DFT results

GGA-PBEsol run on hexagonal rhenium diboride, at 4 gigapascals finished: e-ph resistivity at 300 K (I ∥ ab) = 11.56 micro-ohm cm, phonon contribution to the c-axis resistivity at 300 K = 2.696 micro-ohm cm, e-ph coupling constant = 0.216, conduction-electron mean free path at 300 K = 18.84 nm
r2SCAN+rVV10 run on ReSeBr3 [C2/m, No. 12] finished: net magnetic moment μ = 0.00 μ_B/atom